[r2SCAN meta-GGA] Sc4Nb6Ge5As (#1), middle dopant pair: minimum As–As separation = 4.055 Å